Simulation summary

Compound, Space group, Functional, Result
HCoOCl, "P6₃mc, no. 186", DFT (PBEsol), cell volume 96.19 Å³; number of formula units Z 2; volume per atom 12.02 Å³
La2YNbO7, Ama2, SevenNet-0+D3(BJ) (machine-learned potential), cell volume V 628.7 Å³; number of formula units Z 4
Mo₆RuCo, "Pm3̄, no. 200", DFT (PBEsol), volume of the conventional unit cell 116.4 Å³; number of formula units Z 1
CsPbSb, P63mc, TPSS, unit cell volume 267.8 Å³; number of atoms in the cell 6
m-Ni₄B₃, -, DFT (PBE), unit cell volume 239.4 Å³; number of atoms in the cell 28; volume per atom 8.551 Å³
Xe (xenon), "Im3̄m, no. 229", rVV10, cell volume (2 atoms) 111.2 Å³
BaMo2O7, Pa-3, DFT (r2SCAN), conventional cell volume (40 atoms) 1122 Å³
ordered In₀.₆Al₀.₄P, "R3̄m, no. 166", MACE-MPA-0 (machine-learned potential), "conventional cell volume (hexagonal axes, 30 atoms) 571.3 Å³"